MgTeSe (space group P213, cubic) / r2SCAN+rVV10 / large-polaron mass m_pol (holes): 0.769 m0 / Fröhlich hole–LO-phonon coupling constant α: 0.73 / Fröhlich polaron binding energy for holes: 24.6 meV / average LO phonon energy: 33 meV / static relative permittivity εs entering the polaron model: 11.6
K3OBr (space group P63/mmc, hexagonal) / vdW-DF-cx / E_f: -1.37 eV atom⁻¹